| formula | space group | system | theory | remark | result |
|---|---|---|---|---|---|
| monoclinic HfO2 | P21/c, monoclinic | S-Y pair (S_O–Y_Hf) | HSE06 | S_O–Y_Hf(+7) may not be converged; S_O(+8) may not be converged; a level of S_O–Y_Hf may be missing | binding energy (positive if they attract) (S_O(+8) + Y_Hf(-1) → S_O–Y_Hf(+7)) 1.77 eV |
| TiMoB2 | Amm2, orthorhombic | - | r2SCAN | - | unscreened plasma energy of free electrons 3.28 eV; least unscreened plasma energy over polarisations 2.77 eV; lowest plasmon 23.41 eV; plasmonic quality −ε1/ε2 at 633 nm 0.01; sunlight absorbed by an opaque piece 43 %; daylight through a 10 nm film 25 % |
| CuAl2S4 | Fd-3m, cubic | - | r2SCAN | - | field gradient Vzz (Cu) 0.00 ×10²¹ V/m²; field gradient Vzz (Al) -0.13 ×10²¹ V/m²; field gradient's asymmetry (Al) 0.00; quadrupole coupling size (Al) 0.461 MHz; highest NQR line (Al) 0.138 MHz; field gradient Vzz (S) 2.27 ×10²¹ V/m² |
| SiGe (Ge fraction 0.25)/SiGe (Ge fraction 0.125) interface, strained to Si0.75Ge0.25 (001) | - | - | HSE06 + spin-orbit coupling | - | electron barrier from the first layer into the second -0.103 eV; hole barrier from the first layer into the second 0.080 eV; calculated first layer's gap 1.020 eV; calculated second layer's gap 0.997 eV |